When stannite-type CdCu2SiTe4 is calculated with GW (G0W0@r2SCAN), the quasi-particle pole strength at the valence band top is 0.73 and the quasiparticle weight at the conduction band minimum is 0.77.
We ran GW (G0W0@r2SCAN) on Ge2O6Ti (C2/c) and found that its quasi-particle pole strength at the valence band top is 0.76 and its quasiparticle weight at the conduction band minimum is 0.75.
When AuCa2Sb (Fm-3m) is calculated with GW (G0W0@r2SCAN), the quasi-particle pole strength at the valence band top is 0.74 and the quasiparticle weight at the conduction band minimum is 0.75.
We ran GW (G0W0@r2SCAN) on stannite CuInS4Zn2 (I-42m) and found that its quasi-particle pole strength at the valence band top is 0.71 and its quasiparticle weight at the conduction band minimum is 0.80.
When AgGeO5Sb (C2/c) is calculated with GW (G0W0@r2SCAN), the quasi-particle pole strength at the valence band top is 0.78 and the quasiparticle weight at the conduction band minimum is 0.83.
When CuGa2AsTe2 (I-4m2) is calculated with GW (G0W0@r2SCAN), the quasi-particle pole strength at the valence band top is 0.72 and the quasiparticle weight at the conduction band minimum is 0.76.
We ran GW (G0W0@HSE06) on As6Pt4Sr (C2/c) and found that its quasi-particle pole strength at the valence band top is 0.79 and its quasiparticle weight at the conduction band minimum is 0.79.
When ordered ZnSe0.875S0.125 (F-43m) is calculated with GW (G0W0@r2SCAN), the quasi-particle pole strength at the valence band top is 0.78, the quasiparticle weight at the conduction band minimum is 0.81 and the calculated E_g^SOC is 2.63 eV.
When Cu2HgSe2SiTe2 (C2) is calculated with GW (G0W0@HSE06), the quasi-particle pole strength at the valence band top is 0.76 and the quasiparticle weight at the conduction band minimum is 0.79.
We ran GW (G0W0@r2SCAN) on As2CuGa3Te2 (P-4m2) and found that its quasi-particle pole strength at the valence band top is 0.72 and its quasiparticle weight at the conduction band minimum is 0.75.